DFT results

* Ti (Im-3m): DFT-PBEsol unit-cell volume (2 atoms) 33.07 Å³
* Y3B (Cmcm): DFT-r2SCAN cell volume 408.5 Å³, number of atoms in the cell 16
* BaIrIn2 (R3m): PET-MAD-S 1.6 (machine-learned potential) unit cell volume (hexagonal axes) 340.3 Å³, number of atoms in the cell 12
* Sr2TiRuO6 (I4/m): DFT-PBEsol conventional cell volume (20 atoms) 237.0 Å³, volume per atom 11.85 Å³
* BaTa2O6 (P-31m): DFT-r2SCAN cell volume V 140.8 Å³, number of formula units Z 1
* CaCuF4 (I4/mcm): DFT-r2SCAN conventional cell volume 298.8 Å³, number of atoms in the cell 24
* MoAl2 (I4/mmm): revPBE cell volume V 93.98 Å³, number of formula units Z 2
* ScPuBr4 (P-1): r2SCAN+rVV10 unit cell volume (Z = 2) 358.4 Å³, volume per atom 29.87 Å³
* W2N (P-3m1): DFT-PBE unit cell volume 37.35 Å³, number of atoms in the cell 3
* 6H hexagonal perovskite Ba3SrTa2O9: DFT-HSE06 volume of the conventional unit cell 496.2 Å³, number of formula units Z 2
* TaFeGa5 (P4/mmm): WC unit cell volume (7 atoms) 107.0 Å³
* Mo2Si3C5 (R3m): DFT-HSE06 cell volume V (hexagonal axes) 334.4 Å³, number of formula units Z 3